Calculated properties

SrLaGa4 in Immm
functional: r²SCAN
density of states at the Fermi level: 0.40 per eV per atom

SrSn6Bi2 in C2/m, #12
functional: r2SCAN+rVV10
density of states at the Fermi level: 0.33 per eV per atom

TiTaGe2Sb2 in P4mm, #99
functional: r²SCAN
density of states at the Fermi level: 0.32 per eV per atom

CaYBi in I4/mmm, #139
functional: r2SCAN+rVV10
density of states at the Fermi level: 0.42 per eV per atom

YAu3Al2 in Cmmm, #65
functional: r²SCAN
density of states at the Fermi level: 0.35 per eV per atom

TiMn6Al6 in Imm2, #44
functional: r²SCAN
density of states at the Fermi level: 0.34 per eV per atom

La6GeAs2Te3 in C2/m, #12
functional: r2SCAN+rVV10
density of states at the Fermi level: 0.38 per eV per atom

LaNiIrSn2 in P4/nmm, #129
functional: r²SCAN
density of states at the Fermi level: 0.43 per eV per atom

Ti3PtN in Pm-3m, #221
functional: r²SCAN
density of states at the Fermi level: 0.45 per eV per atom

BaRhIrSi2 in I-4m2
functional: r²SCAN
density of states at the Fermi level: 0.21 per eV per atom

Pd2MnIn in P4/mmm, #123
functional: r²SCAN
density of states at the Fermi level: 0.37 per eV per atom

Sc6Cu5Al in Cmmm, #65
functional: r²SCAN
density of states at the Fermi level: 0.65 per eV per atom